Calculated properties

TaNbPd intermetallic (P4/nmm, no. 129), -4.5% isotropic strain within the (001) plane
functional: HSE06 hybrid DFT
electronic DOS in a window of about ±0.2 eV centered on the Fermi energy: 0.509 states/eV per atom

C20H14F2 (P21/c)
functional: r2SCAN+rVV10
F-site V_zz: 27.0 ×10²¹ V/m²
asymmetry parameter η of the F EFG tensor: 0.16

Ta4FeP (P4/mcc), (110) surface, ending in half a plane of Ta over Ta, FeP, Ta, 2 Ta and Ta
functional: r2SCAN meta-GGA
out-of-plane displacement of outer tantalum atoms (positive away from the slab centre): -0.30 Å

GaMoO4 (I41md)
functional: r2SCAN+U
upper bound on the polarization switching barrier: 264 meV/atom

Ti₂Pd₃Pt₃ intermetallic (P6₃/mmc, no. 194)
functional: r2SCAN meta-GGA
density: 13.93 g/cm^3
energy relative to competing phases: 15 meV/atom
cohesive energy: 5.65 eV/atom
electronic DOS g(E_F): 0.20 per eV per atom

CaPdCuP2 (I-4m2)
functional: r2SCAN meta-GGA
interband contribution to ε_2 at 3 eV: 7.6
interband contribution to ε_2 at 5 eV: 7.9

Ba₄P₂O (Cmce, no. 64)
functional: optB88-vdW
atomic volume: 32.0 A^3/atom

Sr2CuGe2O7 (P-421m)
functional: r2SCAN meta-GGA
magnitude of C_Q(Cu): 110 MHz
highest NQR transition frequency for Cu: 55.0 MHz
Ge-site V_zz: 9.30 ×10²¹ V/m²
asymmetry parameter η of the Ge EFG tensor: 0.71
magnitude of C_Q(Ge): 44.1 MHz
highest NQR transition frequency for Ge: 7.04 MHz